Simulation summary

ZrMgO₃ [#161] was studied in r2SCANh, where its magnetic moment equals 0.00 μB/atom. Within TASK, FeRuBa₂Se₆ [#225] is found to have a magnetic moment of 0.76 μB/atom. Within r2SCAN+U, PdNi₃Rb₂F₁₂ [#166] is found to have a magnetic moment of 0.11 μB/atom. CoPd₃ [#194] (+1.5% biaxial strain in the (0001) plane, other dimensions held) was studied in DFT (r2SCAN), where its magnetic moment equals 0.79 μB/atom. When unstrained CoPd3 (phase not stated) is measured, the saturation moment per atom is 0.84 μB. Within DFT (r2SCAN), AlCr₂W [#225] is found to have a magnetic moment of 0.75 μB/atom. Mn₄C₃O [#65] was studied in DFT (r2SCAN), where its magnetic moment equals 1.55 μB/atom. Within r2SCAN+U, K3VO3 [C2/m] is found to have a magnetic moment of 0.00 μB/atom. Within DFT (r2SCAN), Co₅FeTi₆ [#65] is found to have a magnetic moment of 0.37 μB/atom. Within r2SCAN+U, SrCaMnF6 [P312] is found to have a magnetic moment of 0.56 μB/atom. Within r2SCAN-L, PbIrFeMo [#160] is found to have a magnetic moment of 0.00 μB/atom. Within r2SCANh, Li2Ti5Mo3O20 [Pnc2] is found to have a magnetic moment of 0.00 μB/atom. Within DFT (r2SCAN), FeSc₂ [#2] is found to have a magnetic moment of 0.00 μB/atom.